Q: What does DFT-r2SCAN give for the (0001) surface of BaPt5 (P6/mmm) (ending in half a plane of BaPt2 over 3 Pt)?
A: The vertical relaxation of surface barium (negative towards the centre of the slab) is -0.23 Å and the vertical relaxation of surface platinum (negative towards the centre of the slab) is -0.10 Å.

Q: What does DFT-r2SCAN give for a (001) slab of Mo3Tm2Si4 (#14) (outermost layer half a layer of Mo, subsurface Tm)?
A: The vertical relaxation of surface molybdenum (negative towards the centre of the slab) is -0.30 Å.

Task: estimate the DFT-r2SCAN result for the (111) surface of LaNi2Al3 (Cmcm) (ending in La over Ni).
Answer: vertical relaxation of surface lanthanum (negative towards the centre of the slab) -0.04 Å

Q: What does DFT-r2SCAN give for a (130) slab of Ti6SiN4 (#63) (outermost layer half a layer of Si, subsurface Ti)?
A: The vertical relaxation of surface silicon (negative towards the centre of the slab) is 0.22 Å.

Task: estimate the r2SCAN+U result for a (010) slab of MnSiO3 clinopyroxene (outermost layer MnO2, subsurface Mn).
Answer: vertical relaxation of surface oxygen (negative towards the centre of the slab) -0.05 Å and vertical relaxation of surface manganese (negative towards the centre of the slab) -0.22 Å

Q: What does DFT-r2SCAN give for a (110) slab of NaCl-type ErP (outermost layer ErP, subsurface ErP)?
A: The vertical relaxation of surface erbium (negative towards the centre of the slab) is -0.20 Å and the vertical relaxation of surface phosphorus (negative towards the centre of the slab) is 0.04 Å.

Q: What does DFT-r2SCAN give for a (110) slab of In5Y3 (#63) (outermost layer In, subsurface In and 2 Y)?
A: The vertical relaxation of surface indium (negative towards the centre of the slab) is 0.01 Å.

Task: estimate the DFT-r2SCAN result for the (001) surface of ZnWO4 (P21/c) (ending in O over O and ZnW).
Answer: vertical relaxation of surface oxygen (negative towards the centre of the slab) 0.02 Å